First-principles data

## Pd6B in No. 13
DFT (r2SCAN) results
cell volume (Z = 2): 196.0 Å³
volume per atom: 14.00 Å³

## dicalcium nitride hydride in No. 164
PET-MAD-S 1.6+D3(BJ) (machine-learned potential) results
unit cell volume (Z = 1): 63.40 Å³

## GaIn4P4Sb in No. 44
MACE-MPA-0 (machine-learned potential) results
volume of the unit cell: 543.6 Å³
number of atoms in the cell: 20
volume per atom: 27.18 Å³

## InNb3 in No. 223
r2SCAN+SOC results
cell volume (8 atoms): 149.6 Å³